ScTi5Fe4Cu2 (I4/mmm) by MACE-MPA-0 (machine-learned potential) => softest optical mode frequency at q = 0 (negative if unstable) 92.40 cm^-1
C$_8$H$_{13}$ClN$_4$O$_3$ (C2) by r²SCAN+rVV10 shifted to the HSE06 gap => E$_{onset}$ (direct absorption, α = 1/μm) 5.92 eV, calculated absorption onset relative to the band gap 0.12 eV, E$_{onset}$ (direct absorption, α = 10/μm) 6.04 eV, optical absorption coefficient for vertical transitions at a wavelength of 589 nm 0.00 per μm, η$_{max}$ of an ideal 0.5 μm thick solar cell (direct transitions only) 0.0 %
Ag$_3$Cu (C2/m) by DFT-r2SCAN => interband part of Im ε(ω) at a photon energy of 0.5 eV 24, interband part of Im ε(ω) at a photon energy of 0.75 eV 9.0, interband part of Im ε(ω) at a photon energy of 1 eV 3.4, interband part of Im ε(ω) at a photon energy of 1.25 eV 1.8, interband part of Im ε(ω) at a photon energy of 1.5 eV 1.0, interband part of Im ε(ω) at a photon energy of 2 eV 1.3
Ru$_4$MnTa$_5$ (P4/mmm) by DFT-r2SCAN => ΔE$_f$ -0.31 eV atom⁻¹